Calculated properties

orthorhombic La3Gd5O12 (space group I2_12_12_1), at a temperature of 600 K by r2SCAN -> frequency below which heat is carried (50%) 43 cm-1, frequency below which heat is carried (90%) 101 cm-1